Calculated properties

crystal, space group, method, static dielectric constant κ
rhombohedral CsMgN3O6, R3, PBEsol, 6.7
rhombohedral Hf2Ru3Sb2, R3m, r2SCAN, 42.1
tetragonal ordered Sr0.5Ca0.5O, P4/mmm, r²SCAN+D3(BJ), 22.7
trigonal RhSF, P3m1, r²SCAN and r²SCAN+rVV10, 13.3